DFT results

Compound; Space group; Functional; Remark; Result
B1 Pd2; #194; MACE-MPA-0 (machine-learned potential); -; "cell volume V 77.40 Å³; number of formula units Z 2"
Eu1 Ga2 Se4; #70; HSEsol; -; cell volume (Z = 32) 5770 Å³
Cd1 Ni1 Se4 Sn1; #82; GGA-PBEsol; not the ground state; "conventional cell volume 354.5 Å³; number of formula units Z 2"
Cr7 Ge1; #200; HISS; -; "conventional cell volume (Z = 1) 90.17 Å³; volume per atom 11.27 Å³"
Ir2 N1; #225; MACE-MPA-0 (machine-learned potential); -; "volume of the unit cell 143.9 Å³; number of formula units Z 4; volume per atom 11.99 Å³"
Bi1 I2 O2 Y1; #99; LDA; -; cell volume (Z = 1) 137.1 Å³
Mg1 Na1 Sc1 Te3; #160; r²SCAN; -; "cell volume V (hexagonal axes, 18 atoms) 549.4 Å³; volume per atom 30.52 Å³"
Li2Sr2C6Se3; P-3m1; r2SCAN+rVV10; -; "unit cell volume 234.1 Å³; number of atoms in the cell 13"
I1 K1 O6 Pt1; #149; WC; -; unit cell volume (9 atoms) 143.2 Å³
MgZn4O5; Cmc21; HSE06; -; "unit cell volume 476.4 Å³; number of formula units Z 4; volume per atom 11.91 Å³"
Au2 Sb1 Sn1; #160; r²SCAN; -; "volume of the conventional unit cell (hexagonal axes) 283.8 Å³; number of atoms in the cell 12; volume per atom 23.65 Å³"
Co1 Fe1 Zr2; #123; GGA-PBEsol; -; "volume of the conventional unit cell (Z = 1) 61.62 Å³; volume per atom 15.40 Å³"
TaPt2Be; P4/mmm; r²SCAN; -; "unit-cell volume (Z = 1) 54.76 Å³; volume per atom 13.69 Å³"
Mn1 P1 Ti1; #62; r²SCAN; -; "volume of the unit cell (12 atoms) 155.0 Å³; volume per atom 12.92 Å³"
BSb; F-43m; PBE+D3; -; "unit cell volume 143.4 Å³; number of formula units Z 4"
Co1 O2 Zn1; #8; GGA-PBEsol; -; unit cell volume (24 atoms) 276.6 Å³